DFT results

r²SCAN+rVV10 run on WSbO₅ (space group #7) finished: volume of the conventional unit cell = 700.6 Å³, number of atoms in the cell = 56, volume per atom = 12.51 Å³
HSE run on CuTaO₃ (space group #148) finished: volume of the unit cell (hexagonal axes, 30 atoms) = 361.6 Å³, volume per atom = 12.05 Å³
GGA-PBEsol run on Rb₂PbCl₄ (space group #12) finished: volume of the conventional unit cell (Z = 2) = 444.1 Å³
GGA-PBE run on Zr₅Bi₃As (space group #193) finished: unit cell volume = 409.0 Å³, number of atoms in the cell = 18